First-principles data

HfCoLa₂O₆ (space group P2₁/c) was studied in r2SCAN+U, where its Co spin moment magnitude (with SOC) equals 2.63 μ_B.